DFT results

PBEsol run on monoclinic TaNb₃Pd₈ (No. 12) finished: unit cell volume (24 atoms) = 366.1 Å³
MACE-MPA-0 (machine-learned potential) run on Ru2CoAg (P3m1) finished: unit cell volume = 56.54 Å³, number of atoms in the cell = 4
r²SCAN run on tetragonal Co₄Pd₃ (No. 139) finished: unit cell volume = 177.5 Å³, number of formula units Z = 2
PET-MAD-S 1.6 (machine-learned potential) run on tetragonal MgHgTe₂ (No. 123) finished: unit cell volume = 110.3 Å³, number of atoms in the cell = 4
r²SCAN run on monoclinic CaYAlTiO₆ (No. 7) finished: unit cell volume = 212.6 Å³, number of atoms in the cell = 20
r2SCAN+U run on Na2CuNiO4 (C2/m) finished: unit cell volume = 165.6 Å³, number of formula units Z = 2
MACE-MPA-0+D3(BJ) (machine-learned potential) run on cubic SnS₂ (No. 227) finished: unit cell volume = 1091 Å³, number of atoms in the cell = 48
r²SCAN run on cubic Tm₃PbSi (No. 221) finished: unit cell volume (5 atoms) = 153.6 Å³